Ag2CdSnSeS3 (Cm) | r2SCAN with spin–orbit coupling (remark: The undoped crystal's own electrons and holes change the coefficient by 10 μV/K or more up to 10¹⁸ per cm³ at 600 K and up to 10¹⁹ at 900 K, and the second set's often at heavier doping and lower temperature too. Those values, of which some even have their sign reversed, hang on the gap, and on giving electrons and holes the same relaxation time. r2SCAN usually makes a gap too narrow. HSE06 gives these bands a gap of 1.14 eV) | Seebeck coefficient at zero doping and T = 300 K -594 μV K⁻¹ | Seebeck coefficient at zero doping and T = 600 K -307 μV K⁻¹ | Seebeck coefficient at zero doping and T = 900 K -204 μV K⁻¹
SrGaSn (P63/mmc) | r2SCAN with spin–orbit coupling (remark: The undoped crystal's own electrons and holes change the coefficient by 10 μV/K or more up to 10²¹ per cm³ at 300 K, up to 10²¹ at 600 K and up to 10²¹ at 900 K, and the second set's often at heavier doping and lower temperature too. Those values, of which some even have their sign reversed, hang on the overlap, and on giving electrons and holes the same relaxation time. r2SCAN can close a real gap. HSE06 gives these bands no gap) | Seebeck coefficient at zero doping and T = 300 K -10 μV K⁻¹ | Seebeck coefficient at zero doping and T = 600 K -24 μV K⁻¹ | Seebeck coefficient at zero doping and T = 900 K -35 μV K⁻¹
Co3InSnS2 (R-3m) | r2SCAN with spin–orbit coupling (remark: The undoped crystal's own electrons and holes change the coefficient by 10 μV/K or more up to 10¹⁹ per cm³ at 300 K, up to 10²⁰ at 600 K and up to 10²¹ at 900 K, and the second set's often at heavier doping and lower temperature too. Those values hang on the gap, and on giving electrons and holes the same relaxation time. r2SCAN usually makes a gap too narrow. HSE06 gives these bands a gap of 0.62 eV) | Seebeck coefficient at zero doping and T = 300 K 142 μV K⁻¹ | Seebeck coefficient at zero doping and T = 600 K 70 μV K⁻¹ | Seebeck coefficient at zero doping and T = 900 K 33 μV K⁻¹
CuAlTe2 (#6) | HSE06 with spin–orbit coupling | Seebeck coefficient along the most conductive principal axis at 600 K without doping 409 μV K⁻¹ | Seebeck coefficient along the most conductive principal axis at 900 K without doping 161 μV K⁻¹ | thermopower S at 600 K (undoped, direction of second-highest electrical conductivity) -602 μV K⁻¹ | thermopower S at 900 K (undoped, direction of second-highest electrical conductivity) -404 μV K⁻¹ | intrinsic thermopower along the third most conductive direction at 600 K -99 μV K⁻¹ | intrinsic thermopower along the third most conductive direction at 900 K -135 μV K⁻¹
AgCuAl2Se4 (#121) | HSE06 with spin–orbit coupling | Seebeck coefficient at zero doping and T = 900 K -673 μV K⁻¹
Ba2YGeS5 (#36) | r2SCAN with spin–orbit coupling (remark: The undoped crystal's own electrons and holes change the coefficient by 10 μV/K or more up to 10²¹ per cm³ at 300 K, up to 10²¹ at 600 K and up to 10²¹ at 900 K, and the second set's often at heavier doping and lower temperature too. Those values, of which some even have their sign reversed, hang on the overlap, and on giving electrons and holes the same relaxation time. r2SCAN can close a real gap. HSE06 gives these bands no gap) | Seebeck coefficient at zero doping and T = 300 K 2 μV K⁻¹ | Seebeck coefficient at zero doping and T = 600 K 0 μV K⁻¹ | Seebeck coefficient at zero doping and T = 900 K 0 μV K⁻¹
Zn2Ge2As3P (#5) | HSE06 with spin–orbit coupling | Seebeck coefficient along the most conductive principal axis at 900 K without doping -368 μV K⁻¹ | thermopower S at 900 K (undoped, direction of second-highest electrical conductivity) -335 μV K⁻¹ | intrinsic thermopower along the third most conductive direction at 900 K -240 μV K⁻¹
Na3Bi (Fm-3m) | r2SCAN with spin–orbit coupling (remark: The undoped crystal's own electrons and holes change the coefficient by 10 μV/K or more up to 10¹⁹ per cm³ at 300 K, up to 10²⁰ at 600 K and up to 10²⁰ at 900 K, and the second set's often at heavier doping and lower temperature too. Those values, of which some even have their sign reversed, hang on the gap, and on giving electrons and holes the same relaxation time. r2SCAN can close a real gap. HSE06 gives these bands no gap) | Seebeck coefficient at zero doping and T = 300 K -68 μV K⁻¹ | Seebeck coefficient at zero doping and T = 600 K -68 μV K⁻¹ | Seebeck coefficient at zero doping and T = 900 K -83 μV K⁻¹
Cu2In2TeS3 (#5) | r2SCAN with spin–orbit coupling (remark: The undoped crystal's own electrons and holes change the coefficient by 10 μV/K or more up to 10¹⁹ per cm³ at 600 K and up to 10²⁰ at 900 K, and the second set's often at heavier doping and lower temperature too. Those values, of which some even have their sign reversed, hang on the gap, and on giving electrons and holes the same relaxation time. r2SCAN usually makes a gap too narrow. HSE06 gives these bands a gap of 1.01 eV) | intrinsic thermopower along the third most conductive direction at 300 K -447 μV K⁻¹ | intrinsic thermopower along the third most conductive direction at 600 K -200 μV K⁻¹ | intrinsic thermopower along the third most conductive direction at 900 K -129 μV K⁻¹
Sr2Ca2P2O (#139) | r2SCAN with spin–orbit coupling | Seebeck coefficient at zero doping and T = 900 K -384 μV K⁻¹
Cd2SnGeP4 (#82) | r2SCAN with spin–orbit coupling (remark: The undoped crystal's own electrons and holes change the coefficient by 10 μV/K or more up to 10¹⁸ per cm³ at 900 K, and the second set's often at heavier doping and lower temperature too. Those values hang on the gap, and on giving electrons and holes the same relaxation time. r2SCAN usually makes a gap too narrow. HSE06 gives these bands a gap of 1.44 eV) | Seebeck coefficient at zero doping and T = 600 K -546 μV K⁻¹ | Seebeck coefficient at zero doping and T = 900 K -344 μV K⁻¹
La3Si3Cl2 (C2/m) | r2SCAN with spin–orbit coupling (remark: The undoped crystal's own electrons and holes change the coefficient by 10 μV/K or more up to 10²¹ per cm³ at 300 K, up to 10²¹ at 600 K and up to 10²¹ at 900 K, and the second set's often at heavier doping and lower temperature too. Those values, of which some even have their sign reversed, hang on the overlap, and on giving electrons and holes the same relaxation time. r2SCAN can close a real gap. HSE06 gives these bands no gap) | Seebeck coefficient along the most conductive principal axis at 300 K without doping -14 μV K⁻¹ | Seebeck coefficient along the most conductive principal axis at 600 K without doping -25 μV K⁻¹ | Seebeck coefficient along the most conductive principal axis at 900 K without doping -33 μV K⁻¹ | thermopower S at 300 K (undoped, direction of second-highest electrical conductivity) 27 μV K⁻¹ | thermopower S at 600 K (undoped, direction of second-highest electrical conductivity) 13 μV K⁻¹ | thermopower S at 900 K (undoped, direction of second-highest electrical conductivity) -17 μV K⁻¹
Cd3Se2S (#9) | r2SCAN with spin–orbit coupling | Seebeck coefficient along the most conductive principal axis at 600 K without doping -692 μV K⁻¹ | Seebeck coefficient along the most conductive principal axis at 900 K without doping -453 μV K⁻¹ | thermopower S at 600 K (undoped, direction of second-highest electrical conductivity) -732 μV K⁻¹ | thermopower S at 900 K (undoped, direction of second-highest electrical conductivity) -474 μV K⁻¹ | intrinsic thermopower along the third most conductive direction at 600 K -742 μV K⁻¹ | intrinsic thermopower along the third most conductive direction at 900 K -486 μV K⁻¹
ZnAs (Pbca) | r2SCAN with spin–orbit coupling (remark: The undoped crystal's own electrons and holes change the coefficient by 10 μV/K or more up to 10¹⁸ per cm³ at 600 K and up to 10¹⁹ at 900 K, and the second set's often at heavier doping and lower temperature too. Those values hang on the gap, and on giving electrons and holes the same relaxation time. r2SCAN usually makes a gap too narrow. HSE06 gives these bands a gap of 0.90 eV) | Seebeck coefficient at zero doping and T = 300 K -277 μV K⁻¹ | Seebeck coefficient at zero doping and T = 600 K -167 μV K⁻¹ | Seebeck coefficient at zero doping and T = 900 K -125 μV K⁻¹
LuAl3C3 (#194) | r2SCAN with spin–orbit coupling (remark: The undoped crystal's own electrons and holes change the coefficient by 10 μV/K or more up to 10¹⁹ per cm³ at 600 K and up to 10²⁰ at 900 K, and the second set's often at heavier doping and lower temperature too. Those values, of which some even have their sign reversed, hang on the gap, and on giving electrons and holes the same relaxation time. r2SCAN usually makes a gap too narrow. HSE06 gives these bands a gap of 0.70 eV) | intrinsic Seebeck coefficient along the a axis at 300 K -442 μV K⁻¹ | intrinsic Seebeck coefficient along the a axis at 600 K -303 μV K⁻¹ | intrinsic Seebeck coefficient along the a axis at 900 K -241 μV K⁻¹ | Seebeck coefficient Sc of the undoped material at 300 K 366 μV K⁻¹ | Seebeck coefficient Sc of the undoped material at 600 K 222 μV K⁻¹ | Seebeck coefficient Sc of the undoped material at 900 K 157 μV K⁻¹
Cu2GeTe3 (#44) | r2SCAN with spin–orbit coupling (remark: The undoped crystal's own electrons and holes change the coefficient by 10 μV/K or more up to 10²¹ per cm³ at 300 K, up to 10²¹ at 600 K and up to 10²¹ at 900 K, and the second set's often at heavier doping and lower temperature too. Those values, of which some even have their sign reversed, hang on the overlap, and on giving electrons and holes the same relaxation time. r2SCAN can close a real gap) | Seebeck coefficient at zero doping and T = 300 K -1 μV K⁻¹ | Seebeck coefficient at zero doping and T = 600 K -1 μV K⁻¹ | Seebeck coefficient at zero doping and T = 900 K 1 μV K⁻¹
InGeS3 (#12) | HSE06 with spin–orbit coupling | Seebeck coefficient along the most conductive principal axis at 900 K without doping -649 μV K⁻¹ | thermopower S at 900 K (undoped, direction of second-highest electrical conductivity) -297 μV K⁻¹ | intrinsic thermopower along the third most conductive direction at 900 K -215 μV K⁻¹
ordered Bi2Te0.5S2.5 (#12) | r2SCAN with spin–orbit coupling (remark: The undoped crystal's own electrons and holes change the coefficient by 10 μV/K or more up to 10¹⁸ per cm³ at 300 K, up to 10²⁰ at 600 K and up to 10²⁰ at 900 K, and the second set's often at heavier doping and lower temperature too. Those values, of which some even have their sign reversed, hang on the gap, and on giving electrons and holes the same relaxation time. r2SCAN usually makes a gap too narrow. HSE06 gives these bands a gap of 0.33 eV) | Seebeck coefficient at zero doping and T = 300 K -215 μV K⁻¹ | Seebeck coefficient at zero doping and T = 600 K -142 μV K⁻¹ | Seebeck coefficient at zero doping and T = 900 K -123 μV K⁻¹
W2MoS6 (#156) | HSE06 with spin–orbit coupling | intrinsic Seebeck coefficient along the a axis at 900 K -139 μV K⁻¹
Cu2ZrTeSe2 (#12) | r2SCAN with spin–orbit coupling (remark: The undoped crystal's own electrons and holes change the coefficient by 10 μV/K or more up to 10¹⁸ per cm³ at 300 K, up to 10¹⁹ at 600 K and up to 10²⁰ at 900 K, and the second set's often at heavier doping and lower temperature too. Those values hang on the gap, and on giving electrons and holes the same relaxation time. r2SCAN usually makes a gap too narrow. HSE06 gives these bands a gap of 0.57 eV) | Seebeck coefficient at zero doping and T = 300 K 186 μV K⁻¹ | Seebeck coefficient at zero doping and T = 600 K 110 μV K⁻¹ | Seebeck coefficient at zero doping and T = 900 K 79 μV K⁻¹
KHgAs (#194) | r2SCAN with spin–orbit coupling (remark: The undoped crystal's own electrons and holes change the coefficient by 10 μV/K or more up to 10²⁰ per cm³ at 300 K, up to 10²⁰ at 600 K and up to 10²⁰ at 900 K, and the second set's often at heavier doping and lower temperature too. Those values, of which some even have their sign reversed, hang on the gap, and on giving electrons and holes the same relaxation time. r2SCAN usually makes a gap too narrow) | Seebeck coefficient at zero doping and T = 300 K -76 μV K⁻¹ | Seebeck coefficient at zero doping and T = 600 K -79 μV K⁻¹ | Seebeck coefficient at zero doping and T = 900 K -75 μV K⁻¹
YAlSi (#63) | r2SCAN with spin–orbit coupling (remark: The undoped crystal's own electrons and holes change the coefficient by 10 μV/K or more up to 10²¹ per cm³ at 300 K, up to 10²¹ at 600 K and up to 10²¹ at 900 K, and the second set's often at heavier doping and lower temperature too. Those values hang on the overlap, and on giving electrons and holes the same relaxation time. r2SCAN can close a real gap) | Seebeck coefficient at zero doping and T = 300 K 4 μV K⁻¹ | Seebeck coefficient at zero doping and T = 600 K 7 μV K⁻¹ | Seebeck coefficient at zero doping and T = 900 K 9 μV K⁻¹
AgSn2As3 (#9) | r2SCAN with spin–orbit coupling (remark: The undoped crystal's own electrons and holes change the coefficient by 10 μV/K or more up to 10¹⁹ per cm³ at 300 K, up to 10²⁰ at 600 K and up to 10²⁰ at 900 K, and the second set's often at heavier doping and lower temperature too. Those values, of which some even have their sign reversed, hang on the overlap, and on giving electrons and holes the same relaxation time. r2SCAN can close a real gap. HSE06 gives these bands a gap of 0.04 eV) | intrinsic thermopower along the third most conductive direction at 300 K -5 μV K⁻¹ | intrinsic thermopower along the third most conductive direction at 600 K -52 μV K⁻¹ | intrinsic thermopower along the third most conductive direction at 900 K -84 μV K⁻¹
K2NiAs2 (Cmcm) | r2SCAN with spin–orbit coupling (remark: The undoped crystal's own electrons and holes change the coefficient by 10 μV/K or more up to 10¹⁸ per cm³ at 300 K, up to 10²⁰ at 600 K and up to 10²⁰ at 900 K, and the second set's often at heavier doping and lower temperature too. Those values, of which some even have their sign reversed, hang on the gap, and on giving electrons and holes the same relaxation time. r2SCAN usually makes a gap too narrow. HSE06 gives these bands a gap of 1.41 eV) | intrinsic Seebeck coefficient along the a axis at 300 K -672 μV K⁻¹ | intrinsic Seebeck coefficient along the a axis at 600 K -423 μV K⁻¹ | intrinsic Seebeck coefficient along the a axis at 900 K -350 μV K⁻¹ | Sb (undoped, 300 K) -410 μV K⁻¹ | Sb (undoped, 600 K) -387 μV K⁻¹ | Sb (undoped, 900 K) -351 μV K⁻¹